[r2SCAN+rVV10] BaTa2S6 (C2/m): a-axis hole mass m_h,a = 0.61 mₑ, hole eff. mass (b direction) = 0.74 mₑ, m_h* (⊥ ab plane) = 1.0 mₑ
[DFT (r2SCAN)] Ni5N (I4/m), (110) surface plane, no spin: work function = 4.96 eV